Calculated properties

compound	symmetry	functional	result
rhombohedral FeIr4Si2	R-3m, #166	LDA	unit cell volume (hexagonal axes, Z = 3) 282.2 Å³
Ag2AlSnS4	I-4	r2SCAN	unit cell volume (16 atoms) 380.5 Å³
triclinic Rb3LiCo2F9	P-1, #2	r2SCAN+U	unit cell volume (15 atoms) 204.9 Å³
TiRuCN	R3m	PBE	unit cell volume (hexagonal axes, Z = 3) 122.6 Å³
monoclinic Mn4FeGa	C2/m, #12	PET-OMat-S (machine-learned potential)	unit cell volume 143.7 Å³; number of formula units Z 2; volume per atom 11.98 Å³
cubic Hf3SiO8	P-43m, #215	r2SCAN	unit cell volume (12 atoms) 123.5 Å³; volume per atom 10.29 Å³
tetragonal Sr2AuScO4	I4/mcm, #140	r2SCAN	unit cell volume 529.0 Å³; number of atoms in the cell 32; volume per atom 16.53 Å³
tetragonal NpGa6	I4/mcm, #140	r2SCAN	unit cell volume (Z = 4) 539.6 Å³; volume per atom 19.27 Å³
orthorhombic TiMoNi	Fmmm, #69	r2SCAN	unit cell volume (24 atoms) 340.2 Å³; volume per atom 14.18 Å³
orthorhombic Ba3SrMg4Ag4	Amm2, #38	PET-OMat-S (machine-learned potential)	unit cell volume 742.3 Å³; number of formula units Z 2
Ru2Al3	I4/mmm	MACE-MPA-0 (machine-learned potential)	unit cell volume 137.8 Å³; number of formula units Z 2
Li2S	Pnma	PBEsol+D3(BJ)	unit cell volume 161.1 Å³; number of atoms in the cell 12
orthorhombic Rb2CdZn2Se4	Ibam, #72	r2SCAN	unit cell volume (36 atoms) 1034 Å³
rhombohedral GaAl3O6	R32, #155	MACE-MPA-0+D3(BJ) (machine-learned potential)	unit cell volume (hexagonal axes) 533.4 Å³; number of atoms in the cell 60
MgHAsO4	P21/c	r2SCAN+D3	unit cell volume (14 atoms) 116.2 Å³
triclinic CdAgGaSe2S	P1, #1	r2SCAN	unit cell volume 300.9 Å³; number of atoms in the cell 12